According to DFT (r2SCAN), Cu2GeMg2Zn (C2/m, No. 12) has a unit cell volume (Z = 2) of 182.0 Å³.